First-principles data

triclinic Sr2V2O7; r2SCAN+U; density 4.04 g/cm³; energy above competing phases -31 meV/atom